Calculated properties

We ran r2SCAN on NbSr2KO5 in Immm, no. 71 and found that its energy above the hull (EAH) is 15 meV/atom, its cohesion energy is 5.69 eV/atom and its volumetric mass density is 4.51 g/cc.
We ran r2SCAN+rVV10 on ThCsBr5 in C2/c, no. 15 and found that its energy above the hull (EAH) is 82 meV/atom, its cohesion energy is 4.04 eV/atom, its volumetric mass density is 4.73 g/cc and its spin-orbit-corrected formation energy per atom is -1.964 eV/atom.
When Au6TlRb3Se5 in P31m, no. 157 is calculated with r2SCAN+rVV10, the energy above the hull (EAH) is 32 meV/atom, the cohesion energy is 3.29 eV/atom, the volumetric mass density is 7.46 g/cc and the spin-orbit-corrected formation energy per atom is -0.516 eV/atom.
We ran r2SCAN+rVV10 on PtAgH2Cl8 in C2/m, no. 12 and found that its energy above the hull (EAH) is 10 meV/atom, its cohesion energy is 2.67 eV/atom, its volumetric mass density is 3.71 g/cc and its spin-orbit-corrected formation energy per atom is -0.633 eV/atom.
We ran r2SCAN on Zn2MnWN4 in I-42m and found that its energy above the hull (EAH) is 13 meV/atom, its cohesion energy is 4.63 eV/atom, its volumetric mass density is 7.14 g/cc and its spin-orbit-corrected formation energy per atom is -0.464 eV/atom.
We ran r2SCAN+rVV10 on CeN3H9Cl3 in P-1, no. 2 and found that its energy above the hull (EAH) is 8 meV/atom, its cohesion energy is 3.73 eV/atom and its volumetric mass density is 2.34 g/cc.
We ran r2SCAN+rVV10 on CuCs2Cl5 in I4mm, no. 107 and found that its energy above the hull (EAH) is 36 meV/atom, its cohesion energy is 3.05 eV/atom and its volumetric mass density is 3.38 g/cc.
We ran r2SCAN+U on Fe10OF19 in Amm2 and found that its energy above the hull (EAH) is 14 meV/atom and its volumetric mass density is 4.27 g/cc.
We ran r2SCAN+U on YCrB2O6 in R-3, no. 148 and found that its energy above the hull (EAH) is 14 meV/atom and its volumetric mass density is 4.21 g/cc.
We ran r2SCAN on andalusite (Al2SiO5) and found that its energy above the hull (EAH) is 0.0 meV/atom, its cohesion energy is 6.46 eV/atom and its volumetric mass density is 3.15 g/cc. Experimentally, it has a density of 3.2 g/cm³ (andalusite, approximate).
When C18H34N4O10U in P-1, no. 2 is calculated with r2SCAN+rVV10, the energy above the hull (EAH) is 236 meV/atom, the cohesion energy is 4.49 eV/atom, the volumetric mass density is 1.98 g/cc and the spin-orbit-corrected formation energy per atom is -0.433 eV/atom.
When Li2HgI4 in I-42m is calculated with r2SCAN+rVV10, the energy above the hull (EAH) is 9 meV/atom, the cohesion energy is 2.31 eV/atom, the volumetric mass density is 4.82 g/cc and the spin-orbit-corrected formation energy per atom is -0.904 eV/atom.
We ran r2SCAN on IrRhSr2O8 in P-1, no. 2 and found that its energy above the hull (EAH) is 93 meV/atom, its cohesion energy is 4.77 eV/atom, its volumetric mass density is 5.70 g/cc and its spin-orbit-corrected formation energy per atom is -1.540 eV/atom.
We ran r2SCAN+rVV10 on ordered Rb0.5K0.5BaBr3 in R3, no. 146 and found that its energy above the hull (EAH) is 87 meV/atom, its cohesion energy is 3.75 eV/atom and its volumetric mass density is 3.44 g/cc.
When Mn3Ba2O8 in C2/m, no. 12 is calculated with r2SCAN+U, the energy above the hull (EAH) is 70 meV/atom and the volumetric mass density is 5.33 g/cc.
When CuBi2SbO6 in P21/c, no. 14 is calculated with r2SCAN, the energy above the hull (EAH) is 99 meV/atom, the cohesion energy is 4.02 eV/atom, the volumetric mass density is 8.50 g/cc and the spin-orbit-corrected formation energy per atom is -1.117 eV/atom.
When TiP3O9 in Cc, no. 9 is calculated with r2SCAN+U, the energy above the hull (EAH) is 0.0 meV/atom and the volumetric mass density is 2.86 g/cc.
When Pb2IF3 in Cmcm, no. 63 is calculated with r2SCAN, the energy above the hull (EAH) is 40 meV/atom, the cohesion energy is 3.67 eV/atom, the volumetric mass density is 6.72 g/cc and the spin-orbit-corrected formation energy per atom is -1.966 eV/atom.
We ran r2SCAN+U on IrInFeO6 in P-31c, no. 163 and found that its energy above the hull (EAH) is 145 meV/atom, its volumetric mass density is 7.57 g/cc and its spin-orbit-corrected formation energy per atom is -1.236 eV/atom.
When C12H9MnO3S in P21/m, no. 11 is calculated with r2SCAN+rVV10, the energy above the hull (EAH) is 289 meV/atom, the cohesion energy is 5.15 eV/atom and the volumetric mass density is 1.73 g/cc.
When C2H9N2O5PTi in P21/c, no. 14 is calculated with r2SCAN+U+rVV10, the energy above the hull (EAH) is 38 meV/atom and the volumetric mass density is 2.25 g/cc.
When BaSeF6 in R-3m, no. 166 is calculated with r2SCAN, the energy above the hull (EAH) is 44 meV/atom, the cohesion energy is 3.90 eV/atom and the volumetric mass density is 4.61 g/cc.
When NdRbTe4 in P4/nbm, no. 125 is calculated with r2SCAN+rVV10 (remark: 4f levels left out), the energy above the hull (EAH) is 0.0 meV/atom, the volumetric mass density is 5.65 g/cc and the spin-orbit-corrected formation energy per atom is -1.134 eV/atom.
When CoCdBaF6 in P-31c, no. 163 is calculated with r2SCAN+U, the energy above the hull (EAH) is 52 meV/atom and the volumetric mass density is 4.61 g/cc.